According to r2SCAN shifted to the HSE06 gap, PrPS4 (space group I41/acd) has a refractive index at 589 nm (across c) of 2.41 and a refractive index at 589 nm (along c) of 2.45.
At the r2SCAN shifted to the HSE06 gap level, InNbF5 (space group Imma, no. 74) shows a refractive index at 589 nm (along a) of 1.67, a refractive index at 589 nm (along b) of 1.69 and a refractive index at 589 nm (along c) of 1.64.
At the r2SCAN+rVV10 shifted to the HSE06 gap level, C14H16MgN2O12 (space group P-1, no. 2) shows a refractive index at 589 nm (at 24° from c) of 1.56, a refractive index at 589 nm (at 48° from a) of 1.86 and a refractive index at 589 nm (at 50° from b) of 1.89.
At the r2SCAN shifted to the HSE06 gap level, NaGdSiS4 (space group P21) shows a refractive index at 589 nm (perpendicular to the ab plane) of 2.21, a refractive index at 589 nm (along b) of 2.25 and a refractive index at 589 nm (along a) of 2.31.
According to r2SCAN+rVV10 shifted to the HSE06 gap, SrSe2 (space group Pnma) has a refractive index at 589 nm (along a) of 3.89, a refractive index at 589 nm (along b) of 7.05 and a refractive index at 589 nm (along c) of 3.07.
At the r2SCAN shifted to the HSE06 gap level, Li2AgRuCl8 (space group P2/m, no. 10) shows a refractive index at 589 nm (at 44° from c) of 0.18, a refractive index at 589 nm (along b) of 0.98 and a refractive index at 589 nm (at 40° from a) of 2.45.
At the r2SCAN shifted to the HSE06 gap level, NaAlTi3O8 (space group Cm, no. 8) shows a refractive index at 589 nm (along b) of 2.15, a refractive index at 589 nm (at 8° from a) of 2.16 and a refractive index at 589 nm (nearly perpendicular to the ab plane) of 2.22.
According to r2SCAN shifted to the HSE06 gap, CsAtO3 (space group R3m, no. 160) has a refractive index at 589 nm (across c) of 2.26 and a refractive index at 589 nm (along c) of 2.05.
At the DFT (PBEsol) level, L10 NbIr (+2% uniaxial strain along [001], other dimensions held) (remark: doubtful: two programs disagree under PBEsol) shows a refractive index at 589 nm of 4.107.
According to r2SCAN+rVV10 shifted to the HSE06 gap, BaV2O2F8 (space group P-1) has a refractive index at 589 nm (nearly perpendicular to the bc plane) of 1.70, a refractive index at 589 nm (along b) of 1.72 and a refractive index at 589 nm (at 19° from c) of 1.90.
At the r2SCAN+rVV10 shifted to the HSE06 gap level, C4H16CaCl2N8O4 (space group P21/c, no. 14) shows a refractive index at 589 nm (perpendicular to the ab plane) of 1.58, a refractive index at 589 nm (along a) of 1.63 and a refractive index at 589 nm (along b) of 1.66.
According to r2SCAN+rVV10 shifted to the HSE06 gap, (NS2)(AsF6) (space group C2/m, no. 12) has a refractive index at 589 nm (at 25° from c) of 1.53, a refractive index at 589 nm (along b) of 1.54 and a refractive index at 589 nm (at 26° from a) of 2.91.